monoclinic SnTi$_3$O$_8$ (P2, monoclinic) was studied in derived from HSE06, and from the study of self-trapping (r2SCAN, with the carrier's self-interaction removed), with any spin-orbit correction, where its calculated E$_g$ (incl. any SOC shift) − small electron polaron level depth equals 3.29 eV.

Within derived from HSE06, and from the study of self-trapping (r2SCAN, with the carrier's self-interaction removed), with any spin-orbit correction, monoclinic Sn$_4$TiHf$_3$O$_{12}$ (Pm, monoclinic) is found to have a calculated E$_g$ (incl. any SOC shift) − small electron polaron level depth of 1.90 eV.